Simulation summary

A15 Cr$_3$Ga by r2SCAN+D4 → unit-cell volume 113.0 Å³, number of formula units Z 2
Pb$_2$ZrHfO$_6$ (lead zirconium hafnium oxide) (P4/mmm) by PBEsol → unit-cell volume 139.7 Å³, number of formula units Z 1, volume per atom 13.97 Å³
In3Al3N2As4 (P3m1) by PBEsol → unit-cell volume 250.2 Å³, number of atoms in the cell 12
Si (Ia-3) by MACE-MPA-0 (machine-learned potential) → unit-cell volume (16 atoms) 294.4 Å³
Sr2HfRuO6 (I4/m) by PBE → unit-cell volume (Z = 2) 262.8 Å³
K2Te (Fm-3m) by r2SCAN+rVV10 → unit-cell volume (12 atoms) 535.4 Å³
PtAgBi6 (R-3) by PBEsol → unit-cell volume (hexagonal axes) 665.3 Å³, number of formula units Z 3
ZnCdGaNO2 (P21) by SevenNet-l3i5 (machine-learned potential) → unit-cell volume 162.0 Å³, number of formula units Z 2
LuSc$_3$Os$_8$ intermetallic (P3m1) by PET-OMat-S (machine-learned potential) → unit-cell volume 204.5 Å³, number of atoms in the cell 12, volume per atom 17.04 Å³
Ti$_{11}$Mo$_5$N$_{15}$ (titanium molybdenum nitride) (P3m1) by r2SCAN → unit-cell volume 305.0 Å³, number of formula units Z 1, volume per atom 9.840 Å³
SrZn$_2$GaAl intermetallic (I4mm) by r2SCAN → unit-cell volume (10 atoms) 205.3 Å³
LaPdSn intermetallic (P$\bar{6}$m2) by BEEF-vdW → unit-cell volume (Z = 1) 77.30 Å³, volume per atom 25.77 Å³
Cd$_5$Se$_3$Te$_2$ (C2/m) by PBEsol → unit-cell volume 484.1 Å³, number of formula units Z 2, volume per atom 24.20 Å³
La$_2$YScO$_6$ (lanthanum yttrium scandium oxide) (R3) by r2SCAN → unit-cell volume (hexagonal axes) 437.4 Å³, number of atoms in the cell 30
Pb$_4$Cd$_2$SeS$_3$Te$_2$ (Cm) by r2SCAN → unit-cell volume 659.5 Å³, number of formula units Z 2, volume per atom 27.48 Å³
SiSn (Amm2) by SevenNet-l3i5 (machine-learned potential) → unit-cell volume (16 atoms) 444.5 Å³